Task: estimate the DFT-r2SCAN result for Sc3Co6P5 (Pmmn).
Answer: total magnetic moment per atom 0.02 μB per atom

Q: What does DFT-r2SCAN give for TaRhB3 (Cmcm)?
A: The total DOS at the Fermi energy calculated with SOC is 0.21 per eV per atom and the cohesive energy with SOC is 6.87 eV/atom.

Task: estimate the DFT-r2SCAN result for HfV2Fe9 (R-3m).
Answer: principal component of the electric field gradient at the hafnium site 20.6 ×10²¹ V/m², asymmetry parameter of the electric field gradient at Hf 0.00, abs(CQ) for Hf 1682 MHz, max. NQR freq. (Hf) 360 MHz, principal component of the electric field gradient at the vanadium site 1.17 ×10²¹ V/m² and asymmetry parameter of the electric field gradient at V 0.00

Task: estimate the DFT-r2SCAN result for Ca2NiPt4Ga3 (P-4m2).
Answer: free-carrier plasma frequency 3.48 eV, rms band velocity at the Fermi level 4.11 ×10⁵ m/s, product of resistivity and mean free path 17.9 ×10⁻¹⁶ Ω m², smallest intraband plasma frequency 2.85 eV, largest principal plasma frequency 3.76 eV and figure of merit ρλ along the optimal transport axis 16.0 ×10⁻¹⁶ Ω m²